Computed values

r²SCAN predicts that CaCu$_6$Sb$_2$ (space group #123) has a nearest neighbours (Cu–Cu) of 2.48 Å, a nearest neighbours (Cu–Sb) of 2.59 Å and a nearest neighbours (Ca–Sb) of 3.37 Å.
r²SCAN+U predicts that Li$_4$NiO$_6$Pb (space group #5) has a nearest neighbours (Ni–O) of 1.88 Å, a nearest neighbours (Li–O) of 1.94 Å and a nearest neighbours (Pb–O) of 2.16 Å.